DFT results

formula & symmetry & method & result \\
\hline
SnTaS$_{4}$ & P$\bar{3}$m1, trigonal & PBE+D3(BJ) & volume of the unit cell (6 atoms) 122.7 Å³ \\
NbS & P$\bar{6}$m2, hexagonal & r²SCAN & volume of the unit cell (2 atoms) 31.20 Å³ \\
Mn$_{2}$K$_{3}$Ge$_{2}$O$_{8}$ & C2, monoclinic & PBE & volume of the unit cell 521.1 Å³; number of formula units Z 2 \\
Mo$_{3}$Ta$_{4}$Ti$_{4}$ & C2/m, monoclinic & r²SCAN & volume of the unit cell (22 atoms) 371.8 Å³ \\
Zr$_{3}$S$_{3}$Se$_{2}$Te & P3m1, trigonal & BEEF-vdW & volume of the unit cell 242.1 Å³; number of atoms in the cell 9 \\
TaSnK$_{2}$O$_{6}$ & Fm$\bar{3}$m, cubic & PBEsol & volume of the unit cell (Z = 4) 526.8 Å³; volume per atom 13.17 Å³ \\
Au$_{15}$Cu$_{30}$Na$_{6}$K$_{8}$ & P4/mmm, tetragonal & r²SCAN & volume of the unit cell (Z = 1) 1080 Å³ \\
OsTa$_{3}$ & Pm$\bar{3}$n, cubic & PBEsol & volume of the unit cell 133.7 Å³; number of formula units Z 2; volume per atom 16.72 Å³ \\
RhTeBr & P3m1, trigonal & PBE & volume of the unit cell 88.47 Å³; number of atoms in the cell 3; volume per atom 29.49 Å³ \\
Ga$_{3}$InSe$_{4}$ & P3m1, trigonal & PBE+D3(BJ) & volume of the unit cell 204.3 Å³; number of atoms in the cell 8; volume per atom 25.54 Å³ \\
BiNiBaAs & P4/nmm, tetragonal & r2SCAN+rVV10 & volume of the unit cell (8 atoms) 213.2 Å³; volume per atom 26.65 Å³ \\
Ni$_{7}$CoB$_{4}$ & Cmm2, orthorhombic & PET-OMat-S (machine-learned potential) & volume of the unit cell (24 atoms) 209.1 Å³ \\
PdIr$_{2}$Ge & P2$_{1}$/m, monoclinic & r²SCAN & volume of the unit cell (72 atoms) 1053 Å³; volume per atom 14.63 Å³ \\
Ta$_{3}$V$_{2}$TiGe$_{3}$ & Amm2, orthorhombic & PBEsol & volume of the unit cell (Z = 2) 276.0 Å³ \\
Mo2O5 & Cmmm & LDA & volume of the unit cell (Z = 2) 178.5 Å³; volume per atom 12.75 Å³ \\
zinc-blende BP & F$\bar{4}$3m, cubic & SCAN & volume of the unit cell (Z = 4) 92.94 Å³ \\